beryllium phosphide (BeP₂) [P4₁2₁2] by r2SCAN meta-GGA -> maximum phonon wavenumber 631 cm⁻¹, highest zone-centre LO frequency 628 cm⁻¹, average phonon frequency ⟨ω⟩ 392 cm⁻¹, Debye temperature θD from the average phonon frequency 753 K, max. phononic bandgap width 45 cm⁻¹, zero-point energy correction 73.0 meV atom⁻¹
LiSCN [Pnma] by r2SCAN+rVV10 -> maximum phonon wavenumber 2136 cm⁻¹, highest zone-centre LO frequency 2136 cm⁻¹, average phonon frequency ⟨ω⟩ 454 cm⁻¹, Debye temperature θD from the average phonon frequency 871 K, max. phononic bandgap width 1238 cm⁻¹, zero-point energy correction 84.4 meV atom⁻¹